First-principles data

Calculations on a neutral Ta vacancy in M'-LuTaO4 [P2/c] (Ta-rich) with r²SCAN yield an unrelaxed defect formation energy of 18.95 eV and a ΔM_net of 1 Bohr magnetons.
Calculations on Mg2 Pt2 Si1 Zn1 [Ibam] with r²SCAN yield an ε_1 at 633 nm of -11 and an optical dielectric constant (imaginary part, 633 nm) of 20.
With r²SCAN, we obtain for Ag1 Mg2 Rh1 [Fm-3m] a 4d-projected local density of states at the Fermi level per eV per rhodium atom of 0.50 and a 4d-projected local density of states at the Fermi level per eV per silver atom of 0.057.
Calculations on a (10-10)-oriented Cr1 Rh2 surface [P-62m] (18.4-Å-thick slab) with r²SCAN (remark: doubtful) yield a work function Φ of 4.79 eV.